Ir3Te2I5 (P-1) was studied in r2SCAN+rVV10, where its unit-cell volume (20 atoms) equals 604.6 Å³.
intermetallic Ba2MgPd (R3m) was studied in DFT (PBEsol), where its cell volume (hexagonal axes, 12 atoms) equals 463.5 Å³.
Y4ZnC2Bi (P-6m2) was studied in r2SCAN meta-GGA, where its cell volume V (Z = 1) equals 175.6 Å³.
Within DFT-LDA, CaSiO3 (Pnma) is found to have a cell volume V of 178.3 Å³ and a number of atoms in the cell of 20.
In5GaP3Sb3 (Pmm2) was studied in DFT (PBEsol), where its cell volume equals 345.4 Å³, its number of formula units Z equals 1 and its volume per atom equals 28.78 Å³.
Within r2SCAN+rVV10, the francium rubidium silver arsenide FrRb2Ag3As2 (R-3m) is found to have a volume of the conventional unit cell (hexagonal axes, Z = 3) of 725.0 Å³.
Within r2SCAN meta-GGA, LiAuHfTe3 (P21/m) is found to have a volume of the conventional unit cell (12 atoms) of 336.7 Å³.
Within r2SCAN meta-GGA, LaYRu2Co2B4 (C222) is found to have a volume of the conventional unit cell (20 atoms) of 278.3 Å³.
intermetallic AuIn2 (Fm-3m) was studied in BLYP+SOC, where its cell volume equals 330.9 Å³ and its number of atoms in the cell equals 12.
Cs3InCl6 (R-3) was studied in BLYP, where its unit cell volume (hexagonal axes) equals 1243 Å³ and its number of atoms in the cell equals 30.
Within r2SCAN meta-GGA, the lithium tantalum oxide Li5TaO5 (C2/m) is found to have a volume of the unit cell (22 atoms) of 212.8 Å³ and a volume per atom of 9.673 Å³.
Within PET-OMAD-S (machine-learned potential), MgIn2GeN4 (I-4) is found to have a cell volume V (Z = 2) of 216.4 Å³.